Computed values

Formula  Symmetry  Case  Theory  Remark  Result
hexagonal CaP  P-62m  N substituting for P, Wyckoff position 2e (0, 0, 0.3), at the chemical potential limit most favorable to the defect  r2SCAN with HSE06 band edges  -  defect formation energy of the +2 charge state for E<sub>F</sub> at the valence band edge 2.89 eV; defect formation energy of the +1 charge state for E<sub>F</sub> at the valence band edge 2.22 eV; defect formation energy of the 0 charge state for E<sub>F</sub> at the valence band edge 1.93 eV; defect formation energy of the -1 charge state for E<sub>F</sub> at the valence band edge 3.16 eV; defect formation energy of the -2 charge state for E<sub>F</sub> at the valence band edge 4.01 eV
tetragonal SrSnO<sub>3</sub>  -  native Sn interstitial, Δμ at the growth limit of lowest defect ΔH<sub>f</sub>  r2SCAN with HSE06 band edges  further charges may be stable  defect formation energy of the +4 charge state for E<sub>F</sub> at the valence band edge -3.03 eV; defect formation energy of the +1 charge state for E<sub>F</sub> at the valence band edge 4.65 eV; defect formation energy of the 0 charge state for E<sub>F</sub> at the valence band edge 8.12 eV
triclinic FeSi<sub>4</sub>P<sub>4</sub>  P1  Se substituting for P, Wyckoff 1a (0.16, 0.01, 0.31), at the chemical potential limit that most favors the defect  r2SCAN with HSE06 band edges  -  defect formation energy of the +1 charge state for E<sub>F</sub> at the valence band edge -0.16 eV; defect formation energy of the 0 charge state for E<sub>F</sub> at the valence band edge 1.67 eV
Ag2ZnSnS4  I-4  Zn on Ag's site, site 2a at 0 0 0, in the growth that favours it most  r2SCAN with HSE06 band edges  -  defect formation energy of the +1 charge state for E<sub>F</sub> at the valence band edge -0.47 eV; defect formation energy of the 0 charge state for E<sub>F</sub> at the valence band edge 1.14 eV; defect formation energy of the -1 charge state for E<sub>F</sub> at the valence band edge 3.24 eV
orthorhombic In<sub>4</sub>Se<sub>3</sub>  Pnnm  S substituting for Se, Wyckoff position 4g (0.35, 0.1, 0), chemical potential limit giving the lowest defect formation energy  r2SCAN+rVV10 with HSE06 band edges  -  defect formation energy of the 0 charge state for E<sub>F</sub> at the valence band edge 0.06 eV
trigonal Hf<sub>2</sub>N<sub>2</sub>S  P-3m1  S vacancy, Δμ at the growth limit of lowest defect ΔH<sub>f</sub>  r2SCAN with HSE06 band edges  further charges may be stable  defect formation energy of the +2 charge state for E<sub>F</sub> at the valence band edge -0.81 eV; defect formation energy of the +1 charge state for E<sub>F</sub> at the valence band edge 0.40 eV; defect formation energy of the 0 charge state for E<sub>F</sub> at the valence band edge 1.94 eV
L-Mg<sub>2</sub>NF  -  S substituting for N, Δμ at the growth limit of lowest defect ΔH<sub>f</sub>  r2SCAN with HSE06 band edges  further charges may be stable  defect formation energy of the 0 charge state for E<sub>F</sub> at the valence band edge 2.98 eV
rhombohedral KTbS<sub>2</sub>  R-3m  P substituting for S, Δμ at the growth limit of lowest defect ΔH<sub>f</sub>  r2SCAN+rVV10 with HSE06 band edges  further charges may be stable  defect formation energy of the +3 charge state for E<sub>F</sub> at the valence band edge -0.26 eV; defect formation energy of the +2 charge state for E<sub>F</sub> at the valence band edge 0.27 eV; defect formation energy of the +1 charge state for E<sub>F</sub> at the valence band edge 0.91 eV; defect formation energy of the 0 charge state for E<sub>F</sub> at the valence band edge 1.46 eV; defect formation energy of the -1 charge state for E<sub>F</sub> at the valence band edge 2.96 eV
rhombohedral CdInSbTe  R3m  Mg substituting for In, Δμ at the growth limit of lowest defect ΔH<sub>f</sub>  r2SCAN+rVV10 with HSE06 band edges  -  defect formation energy of the 0 charge state for E<sub>F</sub> at the valence band edge 1.06 eV; defect formation energy of the -1 charge state for E<sub>F</sub> at the valence band edge 1.09 eV
C28H16Cu2FeN12  P-1  P on N's site, site 2i at 0.12 0.09 0.86, in equilibrium with the phases into which the crystal would decompose  r2SCAN+rVV10 with HSE06 band edges  -  defect formation energy of the 0 charge state for E<sub>F</sub> at the valence band edge 2.31 eV
trigonal Sr<sub>3</sub>Al<sub>3</sub>Ge<sub>2</sub>SbO<sub>14</sub>  P321  O vacancy, Wyckoff 2d, x = 1/3, y = 2/3, z = 0.82, chemical potentials most favourable to this defect  r2SCAN with HSE06 band edges  further charges may be stable  defect formation energy of the +2 charge state for E<sub>F</sub> at the valence band edge -3.54 eV; defect formation energy of the +1 charge state for E<sub>F</sub> at the valence band edge -1.14 eV; defect formation energy of the 0 charge state for E<sub>F</sub> at the valence band edge 0.87 eV
wurtzite BeO  P6<sub>3</sub>mc  O vacancy, Δμ at the growth limit of lowest defect ΔH<sub>f</sub>  r2SCAN with HSE06 band edges  further charges may be stable  defect formation energy of the +2 charge state for E<sub>F</sub> at the valence band edge -6.27 eV; defect formation energy of the +1 charge state for E<sub>F</sub> at the valence band edge -2.21 eV; defect formation energy of the 0 charge state for E<sub>F</sub> at the valence band edge 2.03 eV; defect formation energy of the -1 charge state for E<sub>F</sub> at the valence band edge 10.59 eV; defect formation energy of the -2 charge state for E<sub>F</sub> at the valence band edge 19.04 eV
rhombohedral HgIn<sub>4</sub>P<sub>4</sub>S  R3m  N substituting for S, Δμ at the growth limit of lowest defect ΔH<sub>f</sub>  r2SCAN+rVV10 with HSE06 band edges  -  defect formation energy of the +1 charge state for E<sub>F</sub> at the valence band edge 3.74 eV; defect formation energy of the 0 charge state for E<sub>F</sub> at the valence band edge 3.67 eV; defect formation energy of the -1 charge state for E<sub>F</sub> at the valence band edge 3.71 eV
monoclinic Sr<sub>2</sub>(CN<sub>2</sub>)Cl<sub>2</sub>  C2/m  Cl-on-N antisite defect, Δμ at the growth limit of lowest defect ΔH<sub>f</sub>  r2SCAN with HSE06 band edges  further charges may be stable  defect formation energy of the 0 charge state for E<sub>F</sub> at the valence band edge 2.53 eV
BaGeTeO6  P-6c2  Er on Ba's site, in the growth that favours it most  r2SCAN with HSE06 band edges  -  defect formation energy of the +1 charge state for E<sub>F</sub> at the valence band edge -0.90 eV; defect formation energy of the -1 charge state for E<sub>F</sub> at the valence band edge 7.22 eV
orthorhombic PtGeSe  Pca2<sub>1</sub>  Pt vacancy, Δμ at the growth limit of lowest defect ΔH<sub>f</sub>  r2SCAN with HSE06 band edges  further charges may be stable  defect formation energy of the -3 charge state for E<sub>F</sub> at the valence band edge 5.59 eV; defect formation energy of the -4 charge state for E<sub>F</sub> at the valence band edge 6.94 eV
tetragonal GeS<sub>2</sub>  I-42d  Ga substituting for Ge, Δμ at the growth limit of lowest defect ΔH<sub>f</sub>  r2SCAN with HSE06 band edges  -  defect formation energy of the +3 charge state for E<sub>F</sub> at the valence band edge 0.79 eV
zircon-type ScVO4  I41/amd  Cr on Sc's site, in the growth that favours it most  r2SCAN with HSE06 band edges  -  defect formation energy of the +3 charge state for E<sub>F</sub> at the valence band edge -1.32 eV; defect formation energy of the +2 charge state for E<sub>F</sub> at the valence band edge -1.02 eV; defect formation energy of the 0 charge state for E<sub>F</sub> at the valence band edge 1.19 eV; defect formation energy of the -1 charge state for E<sub>F</sub> at the valence band edge 4.94 eV
rhombohedral La<sub>2</sub>MgNiO<sub>6</sub>  R-3  Mg vacancy, Δμ at the growth limit of lowest defect ΔH<sub>f</sub>  r2SCAN with HSE06 band edges  -  defect formation energy of the +2 charge state for E<sub>F</sub> at the valence band edge 2.27 eV; defect formation energy of the -2 charge state for E<sub>F</sub> at the valence band edge 4.77 eV
monoclinic Ca<sub>2</sub>Ge<sub>3</sub>O<sub>8</sub>  C2/m  La substituting for Ca, Δμ at the growth limit of lowest defect ΔH<sub>f</sub>  r2SCAN with HSE06 band edges  -  defect formation energy of the +1 charge state for E<sub>F</sub> at the valence band edge -2.73 eV; defect formation energy of the -1 charge state for E<sub>F</sub> at the valence band edge 6.70 eV
Ag2SeO3  P21/c  O vacancy, site 4e at 0.31 0.22 0.81, in equilibrium with the phases into which the crystal would decompose  r2SCAN with HSE06 band edges  further charges may be stable; From another starting structure this defect rearranged the whole cell, so a lower form exists, its energies are upper limits, and its levels may be wrong  defect formation energy of the +2 charge state for E<sub>F</sub> at the valence band edge -0.96 eV; defect formation energy of the +1 charge state for E<sub>F</sub> at the valence band edge 0.07 eV; defect formation energy of the 0 charge state for E<sub>F</sub> at the valence band edge 1.54 eV
orthorhombic La<sub>2</sub>WO<sub>6</sub>  Pmn2<sub>1</sub>  Cl substituting for O, Wyckoff 2a (0, 0.45, 0.54), at the chemical potential limit that most favors the defect  r2SCAN with HSE06 band edges  further charges may be stable  defect formation energy of the +1 charge state for E<sub>F</sub> at the valence band edge -1.80 eV; defect formation energy of the 0 charge state for E<sub>F</sub> at the valence band edge 1.49 eV
Cu2S  P43212  interstitial H, in the growth that favours it most  r2SCAN with HSE06 band edges  -  defect formation energy of the -1 charge state for E<sub>F</sub> at the valence band edge 3.07 eV
rhombohedral Bi<sub>2</sub>Se<sub>3</sub>  -  Bi-on-Se antisite defect, Wyckoff 6c, x = 0, y = 0, z = 0.21, in the chemical potential limit that most favors the defect  r2SCAN+rVV10 with HSE06 band edges  -  defect formation energy of the -1 charge state for E<sub>F</sub> at the valence band edge 1.09 eV